DFT results

With HSE06+D3, we obtain for AgCdGaTe3 (Cm) a unit-cell volume of 368.0 Å³ and a number of atoms in the cell of 12.

Calculations on Al4As2Ga3Sb5 (R3m) with PW91 yield a unit-cell volume (hexagonal axes, 42 atoms) of 1203 Å³ and a volume per atom of 28.64 Å³.

With r²SCAN, we obtain for LiOPt2Ti3 (Fd-3m) a unit-cell volume of 1485 Å³ and a number of formula units Z of 16.

Calculations on Li8Te3SeO16 (P2) with SCAN yield a unit-cell volume of 293.8 Å³, a number of formula units Z of 1 and a volume per atom of 10.49 Å³.

With MACE-MPA-0 (machine-learned potential), we obtain for Hf2O9Sr3Ti (P4/mmm) a unit-cell volume (15 atoms) of 203.9 Å³.

Calculations on O3Y2 (Fddd) with r²SCAN yield a unit-cell volume of 1299 Å³ and a number of formula units Z of 16.

With PET-OMat-S+D3(BJ) (machine-learned potential), we obtain for Al2C2Ca (P-3m1) a unit-cell volume of 63.72 Å³ and a number of formula units Z of 1.

Calculations on NaRbTe4Tl2 (I422) with r2SCAN+rVV10 yield a unit-cell volume of 546.7 Å³ and a number of formula units Z of 2.

With r2SCAN+rVV10, we obtain for B3CeH30N6 (P2_12_12) a unit-cell volume of 629.6 Å³, a number of formula units Z of 2 and a volume per atom of 7.870 Å³.

With r²SCAN, we obtain for SrW3 (P-3m1) a unit-cell volume (80 atoms) of 2148 Å³ and a volume per atom of 26.85 Å³.

Calculations on Mo6Nb (C2/m) with GGA-PBEsol yield a unit-cell volume (14 atoms) of 218.5 Å³ and a volume per atom of 15.61 Å³.

Calculations on Al2CuPt3 (P3m1) with LDA yield a unit-cell volume (Z = 1) of 84.35 Å³.

With GGA-PBEsol, we obtain for cubic Laves phase LaRu2 a unit-cell volume (24 atoms) of 439.2 Å³.

With GGA-PBEsol, we obtain for Ir2Nb (I4/mmm) a unit-cell volume (Z = 2) of 93.09 Å³.

With TM, we obtain for AgAuBaGe2 (I-4m2) a unit-cell volume (10 atoms) of 219.9 Å³.

Calculations on Au4Cu (I4/mmm) with EAM (force field) yield a unit-cell volume of 156.9 Å³ and a number of formula units Z of 2.

Calculations on BaF6Si (R-3m) with optB88-vdW yield a unit-cell volume (hexagonal axes) of 322.1 Å³, a number of atoms in the cell of 24 and a volume per atom of 13.42 Å³.

With MS2, we obtain for CaAl2Si2-type As2BaCd2 (P-3m1) a unit-cell volume (Z = 1) of 135.7 Å³.

With MACE-MPA-0 (machine-learned potential), we obtain for Br2H2SSeTl4 (Pm) a unit-cell volume of 300.8 Å³, a number of formula units Z of 1 and a volume per atom of 30.08 Å³.

With HSE, we obtain for C2Ni5Pd (C2) a unit-cell volume of 162.7 Å³ and a number of atoms in the cell of 16.

Calculations on SeZn with rev-vdW-DF2 yield a unit-cell volume (8 atoms) of 188.0 Å³ and a volume per atom of 23.50 Å³.

Calculations on IrRhS3 (R-3) with r²SCAN yield a unit-cell volume (hexagonal axes) of 491.4 Å³ and a number of atoms in the cell of 30.

Calculations on Sb2SnZn (I-42d) with GGA-PBEsol yield a unit-cell volume (Z = 4) of 497.2 Å³.

With HSE, we obtain for AlGe2La (P-3m1) a unit-cell volume (8 atoms) of 183.7 Å³.

With rVV10, we obtain for Sn4S7Se (Cm) a unit-cell volume of 580.7 Å³ and a number of atoms in the cell of 24.

With GGA-PBEsol, we obtain for GaN a unit-cell volume of 45.49 Å³ and a number of formula units Z of 2.

With BEEF-vdW, we obtain for SiGeS3Se (P1) a unit-cell volume of 182.0 Å³, a number of formula units Z of 1 and a volume per atom of 30.34 Å³.

Calculations on BiLuO7Ru2 (Imma) with r²SCAN yield a unit-cell volume of 530.2 Å³ and a number of atoms in the cell of 44.

With r2SCAN+rVV10, we obtain for ordered Si0.25Ge0.75 (Imm2) a unit-cell volume (16 atoms) of 349.3 Å³ and a volume per atom of 21.83 Å³.

Calculations on AgAsCaSr (F-43m) with HSE yield a unit-cell volume (Z = 4) of 423.2 Å³.

With PET-MAD-S 1.6 (machine-learned potential), we obtain for CuHg6 (R-3m) a unit-cell volume (hexagonal axes) of 485.4 Å³ and a number of atoms in the cell of 21.

Calculations on Ca23Ge4O32Sn (Amm2) with HSE yield a unit-cell volume of 1678 Å³, a number of atoms in the cell of 120 and a volume per atom of 13.98 Å³.